At the r2SCAN+U level, rhombohedral perovskite LaCuO$_{3}$ shows a net magnetic moment μ of 0.00 Bohr magnetons per atom.
At the r2SCAN+rVV10 level, orthorhombic YSc$_{2}$Sb (yttrium scandium antimonide) (#63) shows a net magnetic moment μ of 0.00 Bohr magnetons per atom.
According to DFT (LDA), tetragonal Ir-Co compound IrCo$_{4}$ (#87) has a net magnetic moment μ of 1.03 Bohr magnetons per atom.
At the DFT-r2SCAN level, monoclinic SrCuMnS$_{3}$ (strontium copper manganese sulfide) (#11) shows a net magnetic moment μ of 0.00 Bohr magnetons per atom.
At the DFT-HSE06 level, Sc2PtAuSnSb (Pmm2) shows a net magnetic moment μ of 0.00 Bohr magnetons per atom.
According to r2SCAN+rVV10, triclinic C$_{15}$H$_{12}$CoN$_{6}$O$_{3}$ (#2) has a net magnetic moment μ of 0.08 Bohr magnetons per atom.
According to r2SCAN+U, monoclinic Cu$_{2}$Fe$_{2}$Ge$_{4}$O$_{13}$ (#11) has a net magnetic moment μ of 0.00 Bohr magnetons per atom.
At the vdW-DF2 level, monoclinic Fe-Co-Pd-Pt compound Fe$_{3}$CoPdPt (#10) (2 + 2 superlattice) shows a net magnetic moment μ of 1.73 Bohr magnetons per atom.
According to DFT-r2SCAN, orthorhombic Y$_{3}$AmV$_{4}$O$_{16}$ (yttrium americium vanadium oxide) (#21) has a net magnetic moment μ of 0.25 Bohr magnetons per atom.
According to DFT-r2SCAN, Pd2PtAg (R-3m) has a net magnetic moment μ of 0.18 Bohr magnetons per atom.
According to DFT-r2SCAN, Ac3ThBi4 (Cmmm) has a net magnetic moment μ of 0.00 Bohr magnetons per atom.
At the r2SCAN+rVV10 level, trigonal Zn$_{2}$SI$_{2}$ (#156) shows a net magnetic moment μ of 0.00 Bohr magnetons per atom.
According to r2SCAN+U+rVV10, trigonal Rb$_{3}$Ag$_{2}$CrCl$_{9}$ (rubidium silver chromium chloride) (#164) has a net magnetic moment μ of 0.27 Bohr magnetons per atom.
According to DFT-r2SCAN, NbFeRuSn (F-43m) has a net magnetic moment μ of 0.00 Bohr magnetons per atom.
According to DFT-PBEsol, monoclinic NpSi$_{2}$ (neptunium silicide) (#15) (+3.6% uniaxial strain along [010]) has a net magnetic moment μ of 0.00 Bohr magnetons per atom.
At the DFT-PBEsol level, tetragonal AgMn$_{2}$GaTe$_{4}$ (silver manganese gallium telluride) (#121) (remark: not the ground state) shows a net magnetic moment μ of 1.22 Bohr magnetons per atom.